First-principles data

- Zr3V (space group Fm-3m): r²SCAN (remark: doubtful: it includes the strain energy of another functional's geometry) formation energy from the elements 0.11 eV per atom
- Mg2PtAl (space group P63/mmc): r²SCAN formation energy from the elements -0.76 eV per atom
- La2Zr3O9 (space group P-3c1): r²SCAN formation energy from the elements -3.69 eV per atom
- Li4BaZn (space group P-3m1): r²SCAN formation energy from the elements -0.02 eV per atom